Si7GeSn6 (Imm2) by MACE-MPA-0 (machine-learned potential) -> conventional cell volume 740.6 Å³, number of formula units Z 2, volume per atom 26.45 Å³